First-principles data

r2SCAN meta-GGA gives AgIrO6Pt (P-31c) (temp. 300 K) a median mean free path of heat-carrying phonons of 40 nm, a median heat-carrier speed of 2.3 km/s and a κ-weighted median phonon relaxation time of 16 ps.
r2SCAN meta-GGA predicts that CuGaO8RbSb2 (P4_2/m) has a crystal density of 5.98 g/cm^3, an energy relative to competing phases of 29 meV/atom and an atomization energy per atom of 4.31 eV/atom.
r2SCAN+rVV10 gives As4S3Se2 (C2/c) an average QTAIM atomic volume of As of 21.1 Å3, an average QTAIM atomic volume of Se of 30.2 Å3 and an average QTAIM atomic volume of S of 28.5 Å3.
r2SCAN+U predicts that Fe2O12P3Sn (R-3c) has a maximum spin moment within an atomic sphere of 3.99 μB, a splitting between spin-up and spin-down bands averaged over the top 1 eV of filled states of 0.001 eV, an avg. spin splitting (CBM to CBM + 1 eV) of 0.004 eV and a total energy of the lowest non-AM ordering minus that of the lowest AM ordering of 15 meV per magnetic atom.
r2SCAN meta-GGA gives the (0001) surface of Ba3(AsO4)2 (R-3m) (ending in Ba over 3 O, from the bulk band edges) a surface ionisation energy of 4.9 eV.
PBEsol+DMFT predicts that a film, in (110) orientation, of CoFe5Ni4 (~8 Å thick ({310} of the parent tetragonal lattice), outermost Fe replaced by Pt) has a maximum dynamically screened moment of a d shell in the paramagnetic state of 2.592 μB and a largest equal-time local magnetic moment of any d shell of 2.801 μB.
r2SCAN meta-GGA predicts that a neutral phosphorus monovacancy in MgPPt5 (P4/mmm) (P-rich conditions) has a defect formation energy (no ionic relaxation) of 3.96 eV and a change in total magnetic moment of 0.0 μB.
r2SCAN meta-GGA gives InTe (Fm-3m) a lowest plasma energy Ep over electric-field directions of 6.64 eV, a plasma frequency anisotropy ωp,mid/ωp,max along the principal axes of 1, a solar absorptivity of a planar surface of 39 %, a light transmittance τv of a layer of thickness 10 nm under daylight illumination of 25 %, a localized surface plasmon resonance quality factor −ε1/ε2 at 633 nm of 0.00 and a spectral reflectance at 633 nm of 32 %.
r2SCAN+U gives Rb4La3CeO8 (R-3m) an electron effective mass for density of states calculations of 1.1 m₀, a NC (300 K) of 2.7e+19 per cm³, an E(next same-spin CB) − E(lowest CB) of 0.00 eV, an energy distance to the bottom of the conduction band of opposite spin of 0.02 eV, a hole DOS effective mass of 14 m₀ and an effective DOS Nv (T = 300 K) of 1.3e+21 per cm³.
HSE06 hybrid DFT predicts that SrAu4ZnIn (I-4m2) (remark: without LO-TO splitting) has an ω_max(Γ) of 193 cm^-1.
r2SCAN+rVV10 predicts that Rb3Ag2PdCl9 (P-3m1) has a localized surface plasmon resonance quality factor −ε1/ε2 at 633 nm of 0.44, a total solar absorptance of an opaque surface of 60 %, a daylight transmittance of a 10 nm film of 78 %, a spectral width of the hyperbolic regime of 0.00 eV and an average imaginary part of the interband relative permittivity (800–2500 nm) of 15.
r2SCAN meta-GGA gives Cr2PPt8 (P4/mmm) an unscreened Drude plasma energy of 4.03 eV, a lowest principal unscreened plasma frequency of 2.97 eV, a localized surface plasmon resonance quality factor −ε1/ε2 at 633 nm of 0.15, a total solar absorptance of an opaque surface of 36 %, a daylight transmittance of a 10 nm film of 15 % and a spectral width of the hyperbolic regime of 0.00 eV.
r2SCAN+rVV10 gives As2HgSn2 (R-3m) an interband imaginary permittivity ε″ at 0.5 eV of 44, an interband imaginary permittivity ε″ at 0.75 eV of 26, an interband imaginary permittivity ε″ at 1 eV of 12, an interband imaginary permittivity ε″ at 1.25 eV of 9.5, an interband imaginary permittivity ε″ at 1.5 eV of 10 and an interband imaginary permittivity ε″ at 2 eV of 20.
r2SCAN meta-GGA gives As3C3Mo4Zr2 (C2/c) a Zr 4d contribution to N(EF) in states per eV per Zr atom of 0.28, a Mo 4d contribution to N(EF) in states per eV per Mo atom of 0.93, a C 2p contribution to N(EF) in states per eV per C atom of 0.089, an As 4s contribution to N(EF) in states per eV per As atom of 0.012 and an As 4p contribution to N(EF) in states per eV per As atom of 0.17.
r2SCAN meta-GGA predicts that Fe2Sc3Si3 (Cmcm) has an E_form of -0.7 eV/atom.
HSE06 hybrid DFT predicts that the (100) surface of RbMgSb (P4/nmm) (21.8 Å film) has a surface energy γ of 0.4 J/m^2.